Simulation summary

ordered Si0.5Ge0.5 [Imm2] by PBEsol → unit cell volume 257.8 Å³, number of atoms in the cell 12, volume per atom 21.49 Å³
MnC2O4·2H2O [C2/c] by r2SCAN+U+rVV10 → unit cell volume (52 atoms) 485.2 Å³, volume per atom 9.330 Å³
NpB2 [P6/mmm] by r²SCAN → unit cell volume 34.71 Å³, number of atoms in the cell 3
NiCo2Fe9 [P4/mmm] by HSE06 → unit cell volume (Z = 1) 144.4 Å³
CeMgF6 [Fm-3m] by r2SCAN+rVV10 → unit cell volume (Z = 4) 565.8 Å³
HgSiO3 [C2/m] by PBE → unit cell volume 244.5 Å³, number of formula units Z 4, volume per atom 12.22 Å³
8H-SiC [P63mc] by PET-OMAD-S (machine-learned potential) → unit cell volume (Z = 8) 165.6 Å³
VHf2S2Se4 [C2] by rVV10 → unit cell volume 419.0 Å³, number of atoms in the cell 18
Hf2Ta3NbC6 [P-3m1] by MS1 → unit cell volume (12 atoms) 137.3 Å³
hafnium indium carbide [R3m] by r2SCAN+rVV10 → unit cell volume (hexagonal axes, Z = 3) 209.0 Å³
orthorhombic calcium hydride by PBEsol → unit cell volume (Z = 4) 136.8 Å³
Co2Fe3Y [Cccm] by r²SCAN → unit cell volume 345.1 Å³, number of atoms in the cell 24